## LaPS4 [#142]
r2SCAN results
net magnetization: 0.00 μB per atom

## SnMgAg2S4 [#111], point defect V_Sn
r2SCAN with HSE06 band edges results
remark: further charges may be stable
(2+/+) defect level above the top of the valence band: 0.67 eV
(2+/+) defect level below the bottom of the conduction band: 0.92 eV
(+/0) defect level above the top of the valence band: 0.91 eV
(+/0) defect level below the bottom of the conduction band: 0.68 eV
(0/2-) defect level above the top of the valence band: 1.55 eV
(0/2-) defect level below the bottom of the conduction band: 0.05 eV

## BiAg3O4 [#121]
r2SCAN+rVV10 results
V/N: 17.0 Å³/atom

## IrCo3Sb4S4 [#146]
r2SCAN results
net magnetization: 0.00 μB per atom

## TiZr3O8 [#121], point defect Eu_Zr, crystallographic site 2a located at 0, 0, 0
r2SCAN with HSE06 band edges results
photoluminescence linewidth at room temperature for recombination of a valence-band hole with the defect in charge state -2: 0.46 eV

## Al5Cu24 [#217], (310) slab
r2SCAN results
surface energy γ: 1.64 J/m^2

## Bi2Ba6PN [#14]
r2SCAN+rVV10 results
principal EFG component Vzz at the Bi site: 10.8 ×10²¹ V/m²
(Vxx − Vyy)/Vzz at the Bi site: 0.92
Bi quadrupolar coupling constant CQ (absolute value): 110 MHz
highest-frequency Bi NQR line: 17.0 MHz
principal EFG component Vzz at the P site: 0.66 ×10²¹ V/m²
(Vxx − Vyy)/Vzz at the P site: 0.43

## InBaGe2Se6 [#15]
HSE06 results
calculated band gap: 0.00 eV

## In6Cu6Zr [#71]
r2SCAN results
interband imaginary permittivity ε″ at 0.5 eV: 67
interband imaginary permittivity ε″ at 0.75 eV: 43
interband imaginary permittivity ε″ at 1 eV: 36
interband imaginary permittivity ε″ at 1.25 eV: 31
interband imaginary permittivity ε″ at 1.5 eV: 29
interband imaginary permittivity ε″ at 2 eV: 23

## FeLiF6 [#149]
PBEsol+U results
lowest optical-branch frequency at the BZ center (negative for an imaginary mode): 94.33 cm^-1

## ThNi2B2C [I4/mmm]
r2SCAN results
bulk modulus K: 202 GPa

## C4H5BrN2S [#29]
r2SCAN+rVV10 results
n(C 2p) per atom summed over filled states: 2.5
DOS-weighted average of E − E_VBM over occupied C 2p states: -5.92 eV
n(H 1s) per atom summed over filled states: 0.6
DOS-weighted average of E − E_VBM over occupied H 1s states: -6.86 eV
n(N 2p) per atom summed over filled states: 3.3
DOS-weighted average of E − E_VBM over occupied N 2p states: -6.86 eV

## TaRb2I2Br4 [#69]
r2SCAN+rVV10 results
avg. Bader charge (Rb): 0.86 e
avg. Bader charge (Ta): 1.96 e
avg. Bader charge (I): -0.58 e
avg. Bader charge (Br): -0.63 e

## Be2ZnSe3 [#119], temperature: 300, grain: 20
r2SCAN+rVV10 results
r2SCAN Boltzmann-transport lattice thermal conductivity κl along the best-conducting direction at room temperature: 27.14 W/(m K)
κL (avg., isotopically pure, 300 K, r2SCAN-BTE): 26.02 W/(m K)
proportion of heat-carrying phonon scattering due to four-phonon interactions in an r2SCAN BTE calculation at room temperature: 7.2 %
mean free path above which phonons carry half of the heat at room temperature (Boltzmann transport, r²SCAN): 148.8 nm
aa component of the lattice thermal conductivity tensor at room temperature (BTE with r2SCAN force constants): 27.14 W/(m K)
κL along b at room temperature (r2SCAN, phonon BTE): 27.14 W/(m K)

## GaCuPdSc [#216]
r2SCAN results
average Bader volume per Sc atom: 10.2 Å3
average Bader volume per Pd atom: 20.1 Å3
average Bader volume per Cu atom: 15.3 Å3
average Bader volume per Ga atom: 15.6 Å3

## NiK2IO6 [#12]
r2SCAN results
avg. Bader charge (K): 0.89 e
avg. Bader charge (Ni): 1.35 e
avg. Bader charge (I): 3.49 e
avg. Bader charge (O): -1.11 e